{"formula": "Cu2HgSiS4", "sg": "I-42m", "xc": "DFT-r2SCAN", "Frohlich binding (hole) [meV]": 25, "Frohlich binding (electron) [meV]": 11}
{"formula": "NaTlAg2Cl6", "sg": "R3", "xc": "r2SCAN+rVV10", "energy above hull [meV/atom]": 8, "cohesive energy [eV/atom]": 2.84, "density [g/cm³]": 4.48, "formation energy with spin-orbit coupling [eV/atom]": -1.057}
{"formula": "MgHfNi4", "sg": "F-43m", "xc": "MACE-MPA-0 (machine-learned potential)", "lowest optical phonon at the zone centre (negative if imaginary) [cm⁻¹]": 107.6}
{"formula": "NaAlSe2", "sg": "C2/c", "xc": "DFT-HSE06", "computed band gap [eV]": 3.35}
{"formula": "CoMnV4O12", "sg": "P1", "xc": "r2SCAN+U", "bulk modulus [GPa]": 59}
{"formula": "ReB4", "sg": "P63/mmc", "xc": "PBE0", "formation energy [eV per atom]": -0.22}
{"formula": "HfCrP", "sg": "Pnma", "xc": "DFT-r2SCAN", "states at the Fermi level per eV per atom of its element (Hf 5d)": 0.27, "states at the Fermi level per eV per atom of its element (Cr 3d)": 0.38, "states at the Fermi level per eV per atom of its element (P 3p)": 0.043}
{"formula": "NdPaC2", "sg": "R-3m", "case": "(01-18) facet", "xc": "DFT-r2SCAN", "surface energy [J/m²]": 1.42}
{"formula": "SrVF5", "sg": "C2/c", "xc": "r2SCAN+U shifted to the HSE06 gap", "refractive index at long wavelengths": 1.45, "electronic permittivity": 2.10, "refractive index at 589 nm": 1.46, "birefringence at long wavelengths": 0.056, "birefringence at 589 nm": 0.060, "Abbe number": 72}
{"formula": "RbAg2BiBr6", "sg": "R3", "xc": "r2SCAN+rVV10", "electron mass (in the ab plane) [m_e]": 0.63, "electron mass (along c) [m_e]": 1.8}
{"formula": "Lu2BiO2", "sg": "I4/mmm", "case": "(101) facet, outermost layer a half-occupied layer of Bi, subsurface O", "xc": "DFT-r2SCAN", "tensile surface stress averaged over directions [N/m]": 1.1}
{"formula": "ε-Ti2N", "case": "spin-orbit: if heavy", "xc": "phonons alone in r2SCAN, at 300 K", "phonon-limited resistivity at 300 K in r2SCAN, with any correction for spin-orbit coupling [μΩ cm]": 22.94, "mean free path of electrons at 300 K in r2SCAN, with any correction for spin-orbit coupling [nm]": 5.9}
{"formula": "K2CuCl3", "sg": "Pnma", "xc": "DFT-r2SCAN", "depth of the self-trapped hole's level [eV]": 1.31, "hole self-trapping energy [eV]": 0.52}
{"formula": "La5YAu4In2", "sg": "I4mm", "case": "lattice parameters set to La5YAu4Ag2 values", "xc": "DFT-PBEsol", "lowest optical phonon at the zone centre (negative if imaginary) [cm⁻¹]": 24.12}
{"formula": "Sb5Se", "sg": "Imm2", "xc": "r2SCAN+rVV10", "interband ε2 (0.5 eV)": 101, "interband ε2 (0.75 eV)": 60, "interband ε2 (1 eV)": 74, "interband ε2 (1.25 eV)": 75, "interband ε2 (1.5 eV)": 51, "interband ε2 (2 eV)": 24}
{"formula": "Sc3Ni2RhSn3", "sg": "P-62m", "xc": "DFT-r2SCAN", "quadrupole coupling size (Ni) [MHz]": 19.3, "highest NQR line (Ni) [MHz]": 9.66, "field gradient Vzz (Rh) [×10²¹ V/m²]": 10.4, "field gradient's asymmetry (Rh)": 0.00, "field gradient Vzz (Sn) [×10²¹ V/m²]": 9.92, "field gradient's asymmetry (Sn)": 0.40}
{"formula": "Mn2RuGa", "sg": "P4/mmm", "xc": "PBEsol+DMFT", "remark": "not the ground state", "largest lasting moment of a d shell in the paramagnet [μB]": 2.807, "largest instantaneous moment of a d shell [μB]": 3.159}
{"formula": "In7GaTe4Se16", "sg": "I-4", "xc": "r2SCAN+rVV10", "formation energy [eV per atom]": -0.49}
{"formula": "Ta2V2CN3", "sg": "P3m1", "xc": "DFT-r2SCAN", "formation energy [eV per atom]": -1.02}
{"formula": "Ho2O2(CN2)", "sg": "P-3m1", "case": "n-type conduction", "xc": "DFT-HSE06", "Seebeck coefficient at 900 K (doping 1e+18 per cm³) [μV/K]": -608, "Seebeck coefficient at 900 K (doping 1e+19 per cm³) [μV/K]": -411, "Seebeck coefficient at 900 K (doping 1e+20 per cm³) [μV/K]": -222, "Seebeck coefficient at 900 K (doping 1e+21 per cm³) [μV/K]": -93}
{"formula": "RbLa2C6O6N6Cl", "sg": "P63/m", "xc": "r2SCAN shifted to the HSE06 gap", "refractive index at 589 nm (across c)": 1.95, "refractive index at 589 nm (along c)": 1.68}
{"formula": "CaAg2SnS4", "sg": "I-42m", "case": "(100) facet, t_film = 12.2 Å", "xc": "DFT-PBEsol", "surface ionization energy [eV]": 5.61}
{"formula": "CoIr3", "sg": "C2/m", "xc": "DFT-r2SCAN", "shear modulus [GPa]": 199, "Young's modulus [GPa]": 494, "Poisson ratio": 0.24, "density [g/cm³]": 19.5, "hydrostatic bulk modulus [GPa]": 320, "universal anisotropy index": 0.35}
{"formula": "BaSr3SeTe3", "sg": "Amm2", "case": "+2% biaxial strain in the (010) plane, other dimensions held", "xc": "TPSSh", "computed band gap [eV]": 2.42}